Simulation summary

β-Zn3(BO3)(PO4) was studied in DFT (r2SCAN), where its total magnetic moment equals 0.00 μB/formula unit.
Within HSEsol, LiPrGe (space group P-62m, No. 189) (remark: another spin order may be lower) is found to have a total magnetic moment of 2.00 μB/formula unit.
Hf3TlB5 (space group P-6m2, No. 187) was studied in DFT (r2SCAN), where its total magnetic moment equals 0.00 μB/formula unit.
Within r2SCAN+rVV10, Cs2GeCl4 (space group Pnma) is found to have a total magnetic moment of 0.00 μB/formula unit.
Within r2SCAN+rVV10, CsHgBrCl2 (space group P4/mmm) is found to have a total magnetic moment of 0.00 μB/formula unit.
MgZnF4 (space group P2_1/c, No. 14) was studied in DFT (r2SCAN), where its total magnetic moment equals 0.00 μB/formula unit.
Within DFT (r2SCAN), YbYIr4 (space group F-43m, No. 216) is found to have a total magnetic moment of 0.00 μB/formula unit.
Within r2SCAN+rVV10, Cs3PdF5 (space group P4/mbm, No. 127) is found to have a total magnetic moment of 0.00 μB/formula unit.
Within DFT (r2SCAN), LiPaN2 (space group Fm-3m, No. 225) is found to have a total magnetic moment of 0.00 μB/formula unit.
GeSi (space group P2_1, No. 4) was studied in DFT (r2SCAN), where its total magnetic moment equals 0.00 μB/formula unit.
Within revTPSS, V2Ga5 (space group P4/mbm) is found to have a total magnetic moment of 0.00 μB/formula unit.
NaYSnTe3 (space group C2/m, No. 12) was studied in r2SCAN+rVV10, where its total magnetic moment equals 0.00 μB/formula unit.
Mn3O (space group P6_322, No. 182) was studied in DFT (PBEsol) (remark: not the ground state), where its total magnetic moment equals 3.49 μB/formula unit.
Within BEEF-vdW, NbReSe2Te2 (space group P3m1, No. 156) is found to have a total magnetic moment of 0.13 μB/formula unit.
Within DFT (PBEsol), Heusler Rh2CuSn (space group Fm-3m) is found to have a total magnetic moment of 0.00 μB/formula unit.
FeAuF6 (space group R-3, No. 148) was studied in r2SCAN+U, where its total magnetic moment equals 3.00 μB/formula unit.
Within r2SCAN0, TlBaScF6 (space group F-43m) is found to have a total magnetic moment of 0.00 μB/formula unit.
Within DFT (PBE), Fe6SnAs (space group P-6m2, No. 187) (remark: another spin order may be lower) is found to have a total magnetic moment of 14.33 μB/formula unit.
Within hybrid DFT (HSE06), Zr3Ti3CN2 (space group P31m, No. 157) (remark: another spin order may be lower) is found to have a total magnetic moment of 2.08 μB/formula unit.
Within DFT (r2SCAN), CuCd (space group Pm-3m) is found to have a total magnetic moment of 0.00 μB/formula unit.
V3Fe2Si3 (space group Cmcm) was studied in DFT (PBE), where its total magnetic moment equals 0.00 μB/formula unit.
Y2Ru2SnC (space group Immm, No. 71) was studied in DFT (PBEsol), where its total magnetic moment equals 0.00 μB/formula unit.
Mo2Co5Rh (space group Amm2, No. 38) was studied in DFT (r2SCAN), where its total magnetic moment equals 0.00 μB/formula unit.
RhZn2 (space group Cmcm) was studied in DFT (PBEsol), where its total magnetic moment equals 0.00 μB/formula unit.
Within DFT (r2SCAN), Sc2Zr3N4 (space group P-3m1, No. 164) is found to have a total magnetic moment of 0.41 μB/formula unit.
As2Te3 (space group Cmc2_1, No. 36) was studied in r2SCAN+D4, where its total magnetic moment equals 0.00 μB/formula unit.
Within HSEsol, Ba2SnTe3 (space group C2/c, No. 15) is found to have a total magnetic moment of 0.00 μB/formula unit.
Ge2W5As2Te10 (space group P-6m2, No. 187) was studied in r2SCAN+rVV10, where its total magnetic moment equals 0.00 μB/formula unit.
Na2CuCoF6 (space group P2_1/c, No. 14) was studied in DFT (r2SCAN), where its total magnetic moment equals 0.00 μB/formula unit.
Within hybrid DFT (HSE06), Y4Ga2O9 (space group P2_1/c, No. 14) is found to have a total magnetic moment of 0.00 μB/formula unit.
Within DFT (r2SCAN), Ca2N (space group R-3m, No. 166) is found to have a total magnetic moment of 0.00 μB/formula unit.
Within hybrid DFT (HSE06), perovskite TbCrO3 (remark: 4f moments left out) is found to have a total magnetic moment of 0.00 μB/formula unit.